DFT results

monoclinic Ge2BiSbSe5 [Cm], uniaxial [100] strain of -0.5%; r²SCAN; maximum first-shell bond length around selenium: 3.470 Å
monoclinic nickel phosphorus triselenide [C2/m], under biaxial strain of +1.2% in the (001) plane; r2SCAN+rVV10 (remark: not the ground state); maximum first-shell bond length around selenium: 2.218 Å; out-of-plane strain ε⊥ for the (001) orientation: -0.521 %